Calculated properties

Y$_{2}$Pt$_{5}$Si$_{3}$ in Ibam by a learned potential, which relaxed it where DFT didn't => volume from machine-learning force field relaxation without DFT refinement 17.17 Å3/atom, ΔE$_{f}$ (MLIP-only relaxation) -1.073 eV per atom, energy above hull (E$_{hull}$) from relaxation with only a machine learning interatomic potential 34 meV/atom
LiTiRuSn in F-43m by a learned potential, which relaxed it where DFT didn't => volume from machine-learning force field relaxation without DFT refinement 15.30 Å3/atom, ΔE$_{f}$ (MLIP-only relaxation) -0.452 eV per atom, energy above hull (E$_{hull}$) from relaxation with only a machine learning interatomic potential 120 meV/atom
RbV$_{2}$O$_{5}$ in P4/n by the learned potential PET-OMATPES, at its own relaxed structure and not DFT's => volume from machine-learning force field relaxation without DFT refinement 17.75 Å3/atom, ΔE$_{f}$ (MLIP-only relaxation) -2.534 eV per atom, energy above hull (E$_{hull}$) from relaxation with only a machine learning interatomic potential 16 meV/atom
Mn$_{2}$C$_{3}$N$_{3}$ in R-3 by a learned potential, which relaxed it where DFT didn't => volume from machine-learning force field relaxation without DFT refinement 12.45 Å3/atom, ΔE$_{f}$ (MLIP-only relaxation) 0.126 eV per atom, energy above hull (E$_{hull}$) from relaxation with only a machine learning interatomic potential 336 meV/atom
Sc$_{3}$Ir$_{3}$SnP$_{2}$ in P-62m by a learned potential, which relaxed it where DFT didn't => volume from machine-learning force field relaxation without DFT refinement 16.17 Å3/atom, ΔE$_{f}$ (MLIP-only relaxation) -1.123 eV per atom, energy above hull (E$_{hull}$) from relaxation with only a machine learning interatomic potential 3 meV/atom
HfTiNbAl in F-43m by a learned potential, which relaxed it where DFT didn't => volume from machine-learning force field relaxation without DFT refinement 18.04 Å3/atom, ΔE$_{f}$ (MLIP-only relaxation) -0.147 eV per atom, energy above hull (E$_{hull}$) from relaxation with only a machine learning interatomic potential 110 meV/atom
CaAgSb in F-43m by the learned potential PET-MAD, at its own relaxed structure and not DFT's => volume from machine-learning force field relaxation without DFT refinement 26.13 Å3/atom, ΔE$_{f}$ (MLIP-only relaxation) -0.735 eV per atom, energy above hull (E$_{hull}$) from relaxation with only a machine learning interatomic potential 74 meV/atom
Y$_{3}$Mn$_{5}$O$_{10}$ in C2/m by a learned potential, which relaxed it where DFT didn't => volume from machine-learning force field relaxation without DFT refinement 11.74 Å3/atom, ΔE$_{f}$ (MLIP-only relaxation) -2.815 eV per atom, energy above hull (E$_{hull}$) from relaxation with only a machine learning interatomic potential 54 meV/atom
ScNb4GaSi2 in Fmm2 by a learned potential, which relaxed it where DFT didn't => volume from machine-learning force field relaxation without DFT refinement 16.69 Å3/atom, ΔE$_{f}$ (MLIP-only relaxation) -0.606 eV per atom, energy above hull (E$_{hull}$) from relaxation with only a machine learning interatomic potential 51 meV/atom
RbCaZrF$_{7}$ in C2/c by the learned potential PET-MAD, at its own relaxed structure and not DFT's => volume from machine-learning force field relaxation without DFT refinement 14.63 Å3/atom, ΔE$_{f}$ (MLIP-only relaxation) -3.970 eV per atom, energy above hull (E$_{hull}$) from relaxation with only a machine learning interatomic potential 8 meV/atom
Rb$_{2}$Gd$_{4}$Te$_{3}$S$_{4}$ in Immm by a learned potential, which relaxed it where DFT didn't => volume from machine-learning force field relaxation without DFT refinement 31.80 Å3/atom, ΔE$_{f}$ (MLIP-only relaxation) -1.932 eV per atom, energy above hull (E$_{hull}$) from relaxation with only a machine learning interatomic potential 47 meV/atom
CsNaUF$_{7}$ in Pmmn by the learned potential PET-OMATPES, at its own relaxed structure and not DFT's => volume from machine-learning force field relaxation without DFT refinement 17.30 Å3/atom, ΔE$_{f}$ (MLIP-only relaxation) -3.564 eV per atom, energy above hull (E$_{hull}$) from relaxation with only a machine learning interatomic potential 39 meV/atom